Calculated properties

According to r2SCAN, Sc4Pt5 [No. 193] has a ΔH_f of -1.20 eV/atom.
According to r2SCAN, NaLaLi2Cl6 [No. 146] has a ΔH_f of -2.32 eV/atom.
According to PET-OMat-S (machine-learned potential), ordered CrCoSi0.5Ge0.5 [No. 164] (4/4 superlattice) has a ΔH_f of -0.22 eV/atom.
According to r²SCAN+rVV10, C8H8O2 [No. 2] has a ΔH_f of -0.29 eV/atom.
At the HSE06 level, AgAl7 [No. 123] shows a ΔH_f of 0.02 eV/atom.
According to r²SCAN+rVV10, LiAgPbI4 [No. 74] has a ΔH_f of -0.76 eV/atom.
According to r2SCAN, Zr3AuZn3 [No. 44] has a ΔH_f of -0.35 eV/atom.
At the r2SCAN level, Hf3Ti2Al3 [No. 166] shows a ΔH_f of -0.30 eV/atom.
At the r2SCAN level, MnCu4ZnInGa [No. 123] (1/1 superlattice) (remark: doubtful: it includes the strain energy of another functional's geometry) shows a ΔH_f of -0.05 eV/atom.
According to r2SCAN, Y2Ga2Sn [No. 65] has a ΔH_f of -0.73 eV/atom.
According to r2SCAN, Mo3Mn8Ir [P3m1] has a ΔH_f of 0.04 eV/atom.
At the r²SCAN+rVV10 level, C12H19N3O2 [No. 2] shows a ΔH_f of -0.24 eV/atom.
At the r²SCAN+rVV10 level, C10H28ClN5O11S [No. 5] shows a ΔH_f of -0.58 eV/atom.
At the rSCAN level, TaAgGa2 [P4/mmm] shows a ΔH_f of -0.06 eV/atom.
At the HSEsol level, ordered Mg0.6875Cd0.25Zn0.0625Te [No. 121] shows a ΔH_f of -0.87 eV/atom.
At the PBEsol level, InGa3BNP4 [No. 8] shows a ΔH_f of -0.21 eV/atom.